YNiGe2 [Immm, no. 71] by r2SCAN meta-GGA => states at the Fermi level 0.36 per eV per atom
FeNi2Pt [P4/mmm, no. 123] by r2SCAN meta-GGA => states at the Fermi level 0.55 per eV per atom
CrMnAs2 [Pmma, no. 51] by r2SCAN meta-GGA => states at the Fermi level 0.36 per eV per atom
Ba3Pd4Ge2 [C2/m, no. 12] by r2SCAN meta-GGA => states at the Fermi level 0.61 per eV per atom
LaPtZn [P-62m] by r2SCAN meta-GGA => states at the Fermi level 0.71 per eV per atom
Ti4VAu3 [P4/mmm, no. 123] by r2SCAN meta-GGA => states at the Fermi level 0.93 per eV per atom
Ba2MgIn4Sn3 [P-4m2, no. 115] by r2SCAN meta-GGA => states at the Fermi level 0.36 per eV per atom
NbVPt2 [P4/mmm, no. 123] by r2SCAN meta-GGA => states at the Fermi level 0.54 per eV per atom
Fe4Ni5Rh4 [I4/m] by r2SCAN meta-GGA => states at the Fermi level 0.51 per eV per atom
Ag2AsS2 [C2/m, no. 12] by r2SCAN meta-GGA => states at the Fermi level 0.13 per eV per atom
Y4Ga12Al [Im-3m, no. 229] by r2SCAN meta-GGA => states at the Fermi level 0.41 per eV per atom
Mn2CoGaC [P4/mmm] by r2SCAN meta-GGA => states at the Fermi level 0.44 per eV per atom